Compound  Symmetry  Method  Electron effective mass m* [m_e]
strontium magnesium molybdate  C2/m  r2SCAN meta-GGA  1.30